Simulation summary

formula; symmetry; method; result
triclinic GaIn4Mg2; P1; r²SCAN; "In 5s partial density of states at the Fermi level per eV per In atom 0.12; In 5p partial density of states at the Fermi level per eV per In atom 0.32; Ga 4s partial density of states at the Fermi level per eV per Ga atom 0.12; Ga 4p partial density of states at the Fermi level per eV per Ga atom 0.31"
tetragonal Ga4PtPd3Y2; P-4m2; r²SCAN; "Y 4d partial density of states at the Fermi level per eV per Y atom 0.87; Pd 4d partial density of states at the Fermi level per eV per Pd atom 0.28; Pt 5d partial density of states at the Fermi level per eV per Pt atom 0.30; Ga 4s partial density of states at the Fermi level per eV per Ga atom 0.041; Ga 4p partial density of states at the Fermi level per eV per Ga atom 0.58"
monoclinic Bi4AuNi; C2/c; r2SCAN+rVV10; "Ni 3d partial density of states at the Fermi level per eV per Ni atom 0.51; Au 5d partial density of states at the Fermi level per eV per Au atom 0.11; Bi 6s partial density of states at the Fermi level per eV per Bi atom 0.030; Bi 6p partial density of states at the Fermi level per eV per Bi atom 0.60"
triclinic Ir2Rh3Ni2; P-1; r²SCAN; "Ni 3d partial density of states at the Fermi level per eV per Ni atom 1.27; Rh 4d partial density of states at the Fermi level per eV per Rh atom 1.21; Ir 5d partial density of states at the Fermi level per eV per Ir atom 1.21"
orthorhombic SnPd2Mg8; Imm2; r²SCAN; "Pd 4d partial density of states at the Fermi level per eV per Pd atom 0.078; Sn 5s partial density of states at the Fermi level per eV per Sn atom 0.034; Sn 5p partial density of states at the Fermi level per eV per Sn atom 0.39"
LiTl; Pm-3m; r²SCAN; "Tl 6s partial density of states at the Fermi level per eV per Tl atom 0.080; Tl 6p partial density of states at the Fermi level per eV per Tl atom 0.54"
ScPd2Sb; I4/mmm; r²SCAN; "Sc 3d partial density of states at the Fermi level per eV per Sc atom 0.33; Pd 4d partial density of states at the Fermi level per eV per Pd atom 0.094; Sb 5s partial density of states at the Fermi level per eV per Sb atom 0.040; Sb 5p partial density of states at the Fermi level per eV per Sb atom 0.060"
monoclinic Cr3Te4; -; r2SCAN+rVV10; "Cr 3d partial density of states at the Fermi level per eV per Cr atom 0.39; Te 5s partial density of states at the Fermi level per eV per Te atom 0.039; Te 5p partial density of states at the Fermi level per eV per Te atom 0.19"
rhombohedral Ga4IrRh2Sr; R-3m; r²SCAN; "Sr 4d partial density of states at the Fermi level per eV per Sr atom 0.65; Rh 4d partial density of states at the Fermi level per eV per Rh atom 0.55; Ir 5d partial density of states at the Fermi level per eV per Ir atom 0.34; Ga 4s partial density of states at the Fermi level per eV per Ga atom 0.027; Ga 4p partial density of states at the Fermi level per eV per Ga atom 0.23"
monoclinic Ga6Ag5Mg; C2/m; r²SCAN; "Ag 4d partial density of states at the Fermi level per eV per Ag atom 0.060; Ga 4s partial density of states at the Fermi level per eV per Ga atom 0.10; Ga 4p partial density of states at the Fermi level per eV per Ga atom 0.35"
monoclinic In5Au2Sr4; P2/m; r²SCAN; "Sr 4d partial density of states at the Fermi level per eV per Sr atom 0.41; Au 5d partial density of states at the Fermi level per eV per Au atom 0.043; In 5s partial density of states at the Fermi level per eV per In atom 0.042; In 5p partial density of states at the Fermi level per eV per In atom 0.57"
monoclinic Zn2Y3Si4; C2/m; r²SCAN; "Y 4d partial density of states at the Fermi level per eV per Y atom 0.51; Zn 3d partial density of states at the Fermi level per eV per Zn atom 0.009; Si 3p partial density of states at the Fermi level per eV per Si atom 0.092"
TiTaP2; P-3m1; r²SCAN; "Ti 3d partial density of states at the Fermi level per eV per Ti atom 1.37; Ta 5d partial density of states at the Fermi level per eV per Ta atom 0.96; P 3p partial density of states at the Fermi level per eV per P atom 0.073"
Y3Zn3Ge2; Cmcm; r²SCAN; "Y 4d partial density of states at the Fermi level per eV per Y atom 0.89; Zn 3d partial density of states at the Fermi level per eV per Zn atom 0.013; Ge 4s partial density of states at the Fermi level per eV per Ge atom 0.006; Ge 4p partial density of states at the Fermi level per eV per Ge atom 0.11"
tetragonal Zn2Ag6Ba; P4/mmm; r²SCAN; "Ba 5d partial density of states at the Fermi level per eV per Ba atom 0.92; Ag 4d partial density of states at the Fermi level per eV per Ag atom 0.039; Zn 3d partial density of states at the Fermi level per eV per Zn atom 0.008"
tetragonal AgCuNi2N; P4/mmm; r²SCAN; "Ni 3d partial density of states at the Fermi level per eV per Ni atom 0.84; Cu 3d partial density of states at the Fermi level per eV per Cu atom 0.074; Ag 4d partial density of states at the Fermi level per eV per Ag atom 0.024; N 2p partial density of states at the Fermi level per eV per N atom 0.40"
cubic Bi3Ni; Im-3; r2SCAN+rVV10; "Ni 3d partial density of states at the Fermi level per eV per Ni atom 0.68; Bi 6s partial density of states at the Fermi level per eV per Bi atom 0.083; Bi 6p partial density of states at the Fermi level per eV per Bi atom 0.48"
LaMg11Ag; C2/m; r²SCAN; "La 5d partial density of states at the Fermi level per eV per La atom 1.31; La 4f partial density of states at the Fermi level per eV per La atom 0.086; Ag 4d partial density of states at the Fermi level per eV per Ag atom 0.022"
Ir2GaAl; Fm-3m; r²SCAN; "Ir 5d partial density of states at the Fermi level per eV per Ir atom 0.34; Ga 4s partial density of states at the Fermi level per eV per Ga atom 0.032; Ga 4p partial density of states at the Fermi level per eV per Ga atom 0.084; Al 3p partial density of states at the Fermi level per eV per Al atom 0.072"
tetragonal Sn3Ba5; I4/mcm; r²SCAN; "Ba 5d partial density of states at the Fermi level per eV per Ba atom 0.16; Sn 5s partial density of states at the Fermi level per eV per Sn atom 0.010; Sn 5p partial density of states at the Fermi level per eV per Sn atom 0.18"
orthorhombic Au6Sc5Y; Immm; r²SCAN; "Y 4d partial density of states at the Fermi level per eV per Y atom 0.80; Sc 3d partial density of states at the Fermi level per eV per Sc atom 0.80; Au 5d partial density of states at the Fermi level per eV per Au atom 0.090"
hexagonal InCr4GeN2; P-6m2; r²SCAN; "Cr 3d partial density of states at the Fermi level per eV per Cr atom 0.59; In 5s partial density of states at the Fermi level per eV per In atom 0.023; In 5p partial density of states at the Fermi level per eV per In atom 0.17; Ge 4s partial density of states at the Fermi level per eV per Ge atom 0.014; Ge 4p partial density of states at the Fermi level per eV per Ge atom 0.28; N 2p partial density of states at the Fermi level per eV per N atom 0.081"
tetragonal RhYGe3; I4mm; r²SCAN; "Y 4d partial density of states at the Fermi level per eV per Y atom 0.29; Rh 4d partial density of states at the Fermi level per eV per Rh atom 0.29; Ge 4s partial density of states at the Fermi level per eV per Ge atom 0.044; Ge 4p partial density of states at the Fermi level per eV per Ge atom 0.20"
trigonal RhPtCaO6; P-31c; r²SCAN; "Ca 3d partial density of states at the Fermi level per eV per Ca atom 0.030; Pt 5d partial density of states at the Fermi level per eV per Pt atom 0.17; Rh 4d partial density of states at the Fermi level per eV per Rh atom 0.26; O 2p partial density of states at the Fermi level per eV per O atom 0.10"
Y4SnGe2; I-42d; r²SCAN; "Y 4d partial density of states at the Fermi level per eV per Y atom 0.13; Sn 5s partial density of states at the Fermi level per eV per Sn atom 0.001; Sn 5p partial density of states at the Fermi level per eV per Sn atom 0.011; Ge 4s partial density of states at the Fermi level per eV per Ge atom 0.001; Ge 4p partial density of states at the Fermi level per eV per Ge atom 0.008"
Sc4MgSnC2; P-6m2; r²SCAN; "Sc 3d partial density of states at the Fermi level per eV per Sc atom 0.51; Sn 5s partial density of states at the Fermi level per eV per Sn atom 0.030; Sn 5p partial density of states at the Fermi level per eV per Sn atom 0.29; C 2p partial density of states at the Fermi level per eV per C atom 0.029"
cubic RhInSr2O6; Fm-3m; r²SCAN; "Sr 4d partial density of states at the Fermi level per eV per Sr atom 0.071; In 5s partial density of states at the Fermi level per eV per In atom 0.002; In 5p partial density of states at the Fermi level per eV per In atom 0.040; Rh 4d partial density of states at the Fermi level per eV per Rh atom 2.10; O 2p partial density of states at the Fermi level per eV per O atom 0.28"
tetragonal AlCuPd6; P4/mmm; r²SCAN; "Pd 4d partial density of states at the Fermi level per eV per Pd atom 1.00; Cu 3d partial density of states at the Fermi level per eV per Cu atom 0.24; Al 3p partial density of states at the Fermi level per eV per Al atom 0.18"
monoclinic Bi4Au2Ba3; C2/m; r2SCAN+rVV10; "Ba 5d partial density of states at the Fermi level per eV per Ba atom 0.30; Au 5d partial density of states at the Fermi level per eV per Au atom 0.054; Bi 6s partial density of states at the Fermi level per eV per Bi atom 0.050; Bi 6p partial density of states at the Fermi level per eV per Bi atom 0.38"
tetragonal Al3RhRu2; P4/mmm; r²SCAN; "Ru 4d partial density of states at the Fermi level per eV per Ru atom 1.33; Rh 4d partial density of states at the Fermi level per eV per Rh atom 0.39; Al 3p partial density of states at the Fermi level per eV per Al atom 0.14"
orthorhombic ZnLa3Ge2; Pnma; r²SCAN; "La 5d partial density of states at the Fermi level per eV per La atom 0.66; La 4f partial density of states at the Fermi level per eV per La atom 0.057; Zn 3d partial density of states at the Fermi level per eV per Zn atom 0.009; Ge 4s partial density of states at the Fermi level per eV per Ge atom 0.012; Ge 4p partial density of states at the Fermi level per eV per Ge atom 0.15"
orthorhombic Zn2Na4GeSi; Amm2; r²SCAN; "Zn 3d partial density of states at the Fermi level per eV per Zn atom 0.001; Ge 4s partial density of states at the Fermi level per eV per Ge atom 0.003; Ge 4p partial density of states at the Fermi level per eV per Ge atom 0.10; Si 3p partial density of states at the Fermi level per eV per Si atom 0.10"